Compound  Symmetry  Method  Result
Mn3Ta2V  P-3m1  r²SCAN  current spin polarisation (positive for majority spin) 0.00 %; smallest unscreened plasma frequency for any polarisation direction 4.62 eV; ħω_p (largest principal component) 4.63 eV; ρλ figure of merit 15.8 10⁻¹⁶ Ω m²; ρλ along the best axis 15.7 10⁻¹⁶ Ω m²; ρ0λ along the worst transport axis 15.8 10⁻¹⁶ Ω m²
SbTe4Y  P4mm  r²SCAN  current spin polarisation (positive for majority spin) 0.00 %; smallest unscreened plasma frequency for any polarisation direction 0.14 eV; ħω_p (largest principal component) 6.22 eV; ρλ figure of merit 26.1 10⁻¹⁶ Ω m²; ρλ along the best axis 17.4 10⁻¹⁶ Ω m²; Fermi velocity (RMS average) 12.71 10⁵ m/s
LiSrCu  C2/m  r²SCAN  current spin polarisation (positive for majority spin) 0.00 %; smallest unscreened plasma frequency for any polarisation direction 3.32 eV; ħω_p (largest principal component) 4.30 eV; ρλ figure of merit 18.2 10⁻¹⁶ Ω m²; ρλ along the best axis 15.4 10⁻¹⁶ Ω m²; ρ0λ along the worst transport axis 24.8 10⁻¹⁶ Ω m²
CN3Ti4  R-3m  r²SCAN  current spin polarisation (positive for majority spin) 0.00 %; smallest unscreened plasma frequency for any polarisation direction 5.52 eV; ħω_p (largest principal component) 6.44 eV; ρλ figure of merit 8.5 10⁻¹⁶ Ω m²; ρλ along the best axis 7.9 10⁻¹⁶ Ω m²; ρ0λ along the worst transport axis 10.2 10⁻¹⁶ Ω m²
Ag5Te4  Pmm2  r²SCAN  current spin polarisation (positive for majority spin) 0.00 %; smallest unscreened plasma frequency for any polarisation direction 2.72 eV; ħω_p (largest principal component) 3.93 eV; ρλ figure of merit 20.4 10⁻¹⁶ Ω m²; ρλ along the best axis 16.5 10⁻¹⁶ Ω m²; ρ0λ along the worst transport axis 31.7 10⁻¹⁶ Ω m²
Ga3In  Cmcm  r²SCAN+rVV10  current spin polarisation (positive for majority spin) 0.00 %; Fermi velocity (RMS average) 10.95 10⁵ m/s; smallest unscreened plasma frequency for any polarisation direction 6.72 eV; ρλ figure of merit 11.5 10⁻¹⁶ Ω m²; ρλ along the best axis 10.7 10⁻¹⁶ Ω m²; ρ0λ along the worst transport axis 12.6 10⁻¹⁶ Ω m²
Na3Sr3Zn  Imm2  r²SCAN  current spin polarisation (positive for majority spin) 0.00 %; smallest unscreened plasma frequency for any polarisation direction 3.08 eV; ħω_p (largest principal component) 3.85 eV; ρλ figure of merit 22.4 10⁻¹⁶ Ω m²; ρλ along the best axis 18.6 10⁻¹⁶ Ω m²; ρ0λ along the worst transport axis 25.4 10⁻¹⁶ Ω m²